Compound, Symmetry, Method, Result
Cd3HgZn2Te6, P3m1, Stillinger-Weber (force field), elastic constant C44 15.60 GPa; Poisson's ratio (Hill average) 0.321; longitudinal speed of sound in a polycrystal 3.399 km/s; transverse speed of sound in a polycrystal 1.746 km/s; elastic Debye temperature 183.5 K
V3MoN4, "P-6m2, #187", PET-OMAD-S (machine-learned potential), elastic constant C44 232.5 GPa; highest zone-centre vibration of the computed cell 676.7 cm⁻¹; energy of mixing from MoN and VN in the P-6m2 structure -36.38 meV/atom; Poisson's ratio (Hill average) 0.205; longitudinal speed of sound in a polycrystal 9.412 km/s; transverse speed of sound in a polycrystal 5.735 km/s